BaCd3O4 (space group Cmmm) by MACE-MPA-0 (machine-learned potential) -> softest optical mode frequency at q = 0 (negative if unstable) -124.9 1/cm
ZnCr3(SO4)6 (space group R3) by r²SCAN+U -> μ0M 0.22 T, spin polarization ratio at the Fermi level 100 %
Cs2BeCrSe4 (space group Fddd) by r²SCAN+rVV10 -> volume 31.3 Å^3/atom
CoGe4 (space group P3121) by PBEsol -> bulk modulus 108 GPa
Fe2Re4O16(S2)·12H2O (space group P-1) by r²SCAN+rVV10 -> ρ 3.24 g/cm^3, cohesive energy of the solid 4.31 eV per atom
Co2AgAl (space group P4/mmm), at the lattice parameters of Co2CuAl by PBEsol -> DOS within ~0.2 eV of EF 1.020 states/eV per atom, Fermi velocity averaged over the Fermi surface 2.258 10⁵ m/s, electron spin polarization in an energy window around EF -67.25 %, largest single-site spin moment (m_max) 0.934 μ_B
Y8PtAs3Se4 (space group R-3m) by r2SCAN -> volume 24.5 Å^3/atom
AgNO2 (silver nitrite) (space group Imm2), (100)-oriented surface, top layer AgNO2, then AgNO2, from the bulk band edges by HSE06 -> surface EA 3.78 eV